Computed values

## BaMgSbH (space group P3m1)
PET-OMat-S (machine-learned potential) results
softest optical mode frequency at q = 0 (negative if unstable): 81.17 1/cm

## VNiIr6 (space group Fmmm)
DFT (r2SCAN) results
real part of the dielectric function at 633 nm: -22
Im(ε) at 633 nm: 47

## PtSnS₄ (space group P2/c)
DFT (PBEsol) results
electron band mass: 0.45 m_e

## amorphous Ti64Ni36
DFT (r2SCAN) results
remark: a learned potential made the glass; this method failed its lab check
κ_e + κ_L at 600 K: 8.40 W/m·K

## CuLaBaTeS₂ (space group Cmcm), n-type carriers
r²SCAN with spin–orbit coupling results
Seebeck coefficient (1e+18 cm⁻³ doping, 300 K): -474 μV/K
Seebeck coefficient (1e+19 cm⁻³ doping, 300 K): -278 μV/K
Seebeck coefficient (1e+20 cm⁻³ doping, 300 K): -107 μV/K
Seebeck coefficient (1e+21 cm⁻³ doping, 300 K): -25 μV/K

## B₃NO₆ (space group P1)
hybrid DFT (HSE06) results
calculated minimum vertical gap between the valence and conduction bands: 2.43 eV

## IrNiGe (space group Pnma), Ir-193 Moessbauer spectrometry
DFT (r2SCAN) results
Ir Mössbauer isomer shift with respect to iridium metal: -0.59 mm/s

## TlNaCl₂ (space group R3̄m)
r²SCAN+rVV10 shifted to the HSE06 gap results
ordinary refractive index at 589 nm: 1.94
real part of the refractive index for E ∥ c at 589 nm: 1.99

## AlCrRhO6 (space group P42nm), at 600 K
DFT (r2SCAN) results
cubic anharmonic force as a percentage of the harmonic force at classical thermal displacements: 19
four-phonon percentage of the total scattering rate of heat-carrying phonons: 7
percentage contribution of tunneling to thermal conductivity: 7

## ZrAgIn (space group P-62m)
WC results
mean density of states in a window of roughly ±0.2 eV centred on E_F: 0.627 states/eV per atom

## SnHfRh₂ (space group Fm3̄m)
DFT (r2SCAN) results
formation energy per atom: -0.80 eV/atom

## Pd₃NiTi₂ZrAs₄ (space group Pm)
DFT (r2SCAN) results
average Bader charge of Zr: 1.73 e
average Bader charge of Ti: 1.45 e
average Bader charge of Ni: -0.13 e
average Bader charge of Pd: -0.46 e
average Bader charge of As: -0.78 e

## RbTlY2S4 (space group P-6m2)
r²SCAN+rVV10 results
electron effective mass for density of states calculations: 3.1 m_e
electron effective density of states (Nc) at 300 K: 1.4e+20 per cm³
spacing of the two lowest CBs: 0.11 eV
hole eff. mass: 0.94 m_e
effective hole mass for density of states calculations: 1.6 m_e
hole effective density of states (Nv) at 300 K: 5e+19 per cm³

## Sr6Al7O16F (space group I-42d), O vacancy, site 16e at 0.07 0.19 0.31
r²SCAN with HSE06 band edges results
remark: further charges may be stable
zero-phonon line for hole capture in charge state 0: 4.08 eV
Franck-Condon shift d_FC for capture of a hole by a center of charge 0: 1.97 eV
peak photon energy emitted if hole capture by the 0 charge state is radiative: 2.11 eV
luminescence band width at 300 K for capture of a hole by the defect with charge 0: 0.82 eV

## ordered SrNiSn₀.₅Si₁.₅ (space group Cm), -0.75% [100] uniaxial strain
DFT (r2SCAN) results
mean density of states in a window of roughly ±0.4 eV centred on E_F: 0.415 states/eV per atom
E(ε) − E(0): 0.354 meV/atom
axial stress under uniaxial loading (tensile positive): -0.770 GPa

## ZrSrO₃ (space group Cmcm), (001)-oriented surface, terminated by Sr₂O₂ over O, from the bulk band edges
DFT (r2SCAN) results
surface electron affinity (EA): 0.21 eV